Calculated properties

Q: What does r2SCAN+rVV10 give for monoclinic C6H6ClN (P21/c, #14)?
A: The field gradient Vzz (N) is -9.63 ×10²¹ V/m², the field gradient's asymmetry (N) is 0.30, the quadrupole coupling size (N) is 4.76 MHz, the highest NQR line (N) is 3.93 MHz, the field gradient Vzz (Cl) is 34.5 ×10²¹ V/m² and the field gradient's asymmetry (Cl) is 0.02.

Task: estimate the DD-RSH-CAM result for a Hg-on-Mg antisite defect in cubic ordered Mg0.75Hg0.25Se (P-43m, #215).
Answer: transition level above valence band (+2/0) 0.56 eV and transition level below conduction band (+2/0) 2.48 eV

Task: estimate the r²SCAN result for Ti6Ir5Pd (C2/m).
Answer: elastic constant (C46) 16.0 GPa

Task: estimate the GGA-PBEsol result for monoclinic SnGeSi4C4 (Cm, #8) (-3.6% equibiaxial strain in (010), other strain components zero).
Answer: density of states within about 0.2 eV of the Fermi level 0.076 states/eV per atom, energy relative to the unstrained cell 48.98 meV/atom and mean in-plane stress, positive in tension -17.86 GPa